Computed values

Compound, Symmetry, Case, Functional, Remark, Result
tetragonal Ti₅Te₄ (110) on a fcc Ni (100) substrate, -, -, r2SCAN+rVV10, -, work of separation per unit area 2.31 J m⁻²; shortest film–substrate distance 2.23 Å; contact potential difference Φ(film) − Φ(substrate) -1.22 eV
ordered Ba₀.₅Sr₀.₅LaZn₂Si₂, "C2/m, #12", -, SOGGA, -, "density of states N(E) averaged over approximately E_F ± 0.4 eV 0.463 states/eV per atom; energy of mixing ΔE_mix (reference states: BaLaZn₂Si₂ and SrLaZn₂Si₂, both in space group P3̄m1) 4.140 meV atom⁻¹"
NaMn₂Te₄, "R3̄m, #166", -, HSE06, -, computed bandgap 0.0 eV
RbLaTiO₄, "P4/nmm, #129", -, HSE06, -, computed bandgap 4.1 eV
KRbLiVTe4, I-4, -, r2SCAN, without LO-TO splitting, top zone-centre optical mode 312 1/cm
GaSb₁₋ₓAsₓ (x = 0.756), "F4̄3m, #216", random solid solution, r2SCAN+rVV10, -, enthalpy of mixing 19.4 meV atom⁻¹; enthalpic interaction parameter 0.210 eV per shared site; density ρ 5.43 g/cm³; excess volume over the linear Vegard interpolation between end members 0.0 %
Sr5Pt2Ag, I4/mcm, -, r2SCAN, -, Pt 5d PDOS per atom integrated over occupied states 9.5; DOS-weighted average of E − E_F over occupied Pt 5d states -2.89 eV; Ag 4d PDOS per atom integrated over occupied states 9.9; DOS-weighted average of E − E_F over occupied Ag 4d states -4.74 eV
RuRh₄Ga₅, "P4/mmm, #123", -, r2SCAN, -, worst-axis ρ_0λ 23.9 ×10⁻¹⁶ Ω m²
yttrium trifluoride (YF₃), "P3̄c1, #165", Y self-interstitial, HSE06, -, (3+/2+) charge transition level above the VBM 7.11 eV; (3+/2+) charge transition level below the CBM 2.91 eV; (2+/+) charge transition level above the VBM 7.48 eV; (2+/+) charge transition level below the CBM 2.53 eV; (+/0) charge transition level above the VBM 8.45 eV; (+/0) charge transition level below the CBM 1.57 eV
Fe₂Ni₅Rh₄, "C2/m, #12", -, HSE06, -, computed bandgap 0.0 eV
SrGeN₂, "P2₁2₁2₁, #19", -, PBEsol, -, computed bandgap 2.8 eV
NbGaF₆, -, "thin (001)-oriented layer, ~13 Å thick, indexed on the ordered crystal's axes, outermost F replaced by Br", MS1, -, E_vac − E_VBM 7.3 eV